{"compound": "Li₆HfZr₂N₆", "space_group": "P3̄1m", "method": "r2SCAN", "ΔE_hull [meV per atom]": 1, "cohesive energy of the solid [eV per atom]": 5.06, "ρ [g cm⁻³]": 5.37, "formation energy per atom including spin-orbit coupling [eV per atom]": -1.327}
{"compound": "La3Sb2Se", "space_group": "Immm", "method": "r2SCAN+rVV10", "remark": "metallic, and in good metals electrons carry most of the heat", "K/G": 1.76, "compressional wave velocity [km/s]": 4.17, "transverse acoustic velocity [km/s]": 2.37, "vm [km/s]": 2.64, "T_Debye [K]": 246, "theoretical minimum κL [W m-1 K-1]": 0.49}
{"compound": "Nb₂VW₃Mo₆", "space_group": "Immm", "method": "r2SCAN", "occupation n_4d per Nb atom": 4.2, "occupied Nb 4d band centre relative to EF [eV]": -2.54, "occupation n_3d per V atom": 3.8, "occupied V 3d band centre relative to EF [eV]": -1.80, "occupation n_5d per W atom": 4.9, "occupied W 5d band centre relative to EF [eV]": -2.59}
{"compound": "Rb₃AuI₂", "space_group": "Immm", "method": "PET-OMAD-S (machine-learned potential)", "softest optical mode frequency at q = 0 (negative if unstable) [cm⁻¹]": 30.38}
{"compound": "La₂AgZn₄Si₃", "space_group": "P4̄m2", "method": "r2SCAN", "volume-specific absorption cross-section σ_abs/V of a small sphere in H₂O (400–700 nm) [μm²/μm³]": 12, "volume-specific absorption cross-section σ_abs/V of a small sphere in H₂O (700–1350 nm) [μm²/μm³]": 4.4}
{"compound": "Li₃CaCuTe₃", "space_group": "I4̄m2", "method": "r2SCAN+rVV10", "ρ [g cm⁻³]": 4.60, "E_compound − E_competing phases [meV per atom]": 48, "cohesive energy of the solid [eV per atom]": 3.45}
{"compound": "Mg(0001) on YOF(0001) (rhombohedral oxyfluoride structure)", "method": "r2SCAN+rVV10", "film–substrate separation [angstrom]": 2.17}
{"compound": "Sr2NiUO6", "space_group": "P21/c", "method": "r2SCAN+U", "mean Bader basin volume V_Bader of Sr [Å^3]": 16.3, "mean Bader basin volume V_Bader of Ni [Å^3]": 8.9, "mean Bader basin volume V_Bader of U [Å^3]": 13.7, "mean Bader basin volume V_Bader of O [Å^3]": 13.5}
{"compound": "Mg5Rh6Sn", "space_group": "Cmmm", "method": "r2SCAN", "calculated band gap [eV]": 0.0}
{"compound": "Y₂PdCu₃Ga₄", "space_group": "P4̄m2", "method": "r2SCAN", "modulus of rigidity (G) [GPa]": 37.8, "Young's modulus [GPa]": 101, "Poisson ratio (ν)": 0.34, "ρ [g cm⁻³]": 7.31, "bulk modulus B [GPa]": 107, "universal anisotropy": 0.87}
{"compound": "Tb₂Co₃Ge₅", "space_group": "Ibam", "method": "r2SCAN", "ρ × λ (worst axis) [×10⁻¹⁶ Ω m²]": 24.7, "current spin polarisation P [%]": 21}
{"compound": "Dy₃TmS₆", "space_group": "R3̄", "method": "r2SCAN+rVV10", "first-neighbor distance r(Tm–S) [angstrom]": 2.63, "first-neighbor distance r(Dy–S) [angstrom]": 2.69}